Compound; Space group; Case; Method; Remark; Result
CuAg2AsSe4; I-4, tetragonal; n-type carriers; r²SCAN + SOC; The undoped crystal's own electrons and holes change the coefficient by 10 μV/K or more up to 10¹⁹ per cm³ at 300 K, up to 10²⁰ at 600 K and up to 10²⁰ at 900 K, and the second set's often at heavier doping and lower temperature too. Those values hang on the gap, and on giving electrons and holes the same relaxation time. r2SCAN can close a real gap. HSE06 gives these bands a gap of 0.41 eV; highest power factor over relaxation time (with a coefficient of at least 100 microvolt per K, 300 K) 4.9 ×10¹⁰ W/(m K² s)
La2CaS2F4; I4/mmm, tetragonal; valence-band holes; HSE06 + SOC; -; "highest power factor over relaxation time (600 K) 20 ×10¹⁰ W/(m K² s); highest power factor over relaxation time (900 K) 44 ×10¹⁰ W/(m K² s)"
Mg2Si2AsP3; C2, monoclinic; n-type carriers; HSE06 + SOC; -; "highest power factor over relaxation time (300 K) 5.0 ×10¹⁰ W/(m K² s); highest power factor over relaxation time (600 K) 18 ×10¹⁰ W/(m K² s); highest power factor over relaxation time (900 K) 36 ×10¹⁰ W/(m K² s)"
Nb4Sr5O15; P-3m1, trigonal; n-type carriers; r²SCAN + SOC; -; "highest power factor over relaxation time (300 K) 18 ×10¹⁰ W/(m K² s); highest power factor over relaxation time (600 K) 38 ×10¹⁰ W/(m K² s); highest power factor over relaxation time (900 K) 51 ×10¹⁰ W/(m K² s)"